Simulation summary

At the r²SCAN level, YFeGa (Imma, #74) shows a volume of the conventional unit cell (12 atoms) of 217.7 Å³ and a volume per atom of 18.14 Å³.
At the HSE06 level, CuAl$_{7}$ (Cmmm, #65) shows a volume of the conventional unit cell of 251.3 Å³ and a number of formula units Z of 2.
At the vdW-DF-cx level, Sr₂AsBr (R3̄m, rhombohedral) shows a volume of the conventional unit cell (hexagonal axes) of 386.8 Å³, a number of formula units Z of 3 and a volume per atom of 32.24 Å³.
According to PBE, full-Heusler LiRhGa$_{2}$ has a volume of the conventional unit cell (16 atoms) of 224.9 Å³ and a volume per atom of 14.06 Å³.
At the PBE level, LiMn5Ge2 (R3m) shows a volume of the conventional unit cell (hexagonal axes, 24 atoms) of 292.3 Å³.
According to HSE06, LuAgF$_{4}$ (P-1, #2) has a volume of the conventional unit cell (36 atoms) of 460.8 Å³.
At the PBEsol level, Sc$_{3}$In$_{2}$N$_{5}$ (I4/mmm, #139) shows a volume of the conventional unit cell of 235.8 Å³ and a number of formula units Z of 2.
At the MACE-MPA-0 (machine-learned potential) level, SrSb$_{2}$Sc$_{2}$O$_{7}$ (R32, #155) shows a volume of the conventional unit cell (hexagonal axes, Z = 3) of 708.5 Å³.
According to rev-vdW-DF2, TaSn₂ReS₈ (P2/m, monoclinic) has a volume of the conventional unit cell (Z = 1) of 260.3 Å³ and a volume per atom of 21.69 Å³.
At the r²SCAN level, SrMg$_{6}$Si$_{2}$ (C2/m, #12) shows a volume of the conventional unit cell (Z = 2) of 427.0 Å³.
At the r²SCAN level, Rb₄TeSeS₄ (Cm) shows a volume of the conventional unit cell (20 atoms) of 644.4 Å³.
According to r2SCAN+rVV10, Mo3ReSe8 (Pmm2) has a volume of the conventional unit cell (12 atoms) of 247.5 Å³.
At the vdW-DF-cx level, Sr$_{2}$ZnAs$_{2}$ (P3m1, #156) shows a volume of the conventional unit cell (Z = 1) of 143.6 Å³.
At the PBEsol level, D019 Ti3Sn (P63/mmc) shows a volume of the conventional unit cell of 138.5 Å³ and a number of atoms in the cell of 8.
At the r²SCAN level, V$_{2}$Re (I4/mmm, #139) shows a volume of the conventional unit cell (Z = 2) of 81.30 Å³.
According to HSE06, MgHgZn$_{2}$Se$_{2}$S$_{2}$ (Cm, #8) has a volume of the conventional unit cell (16 atoms) of 379.1 Å³.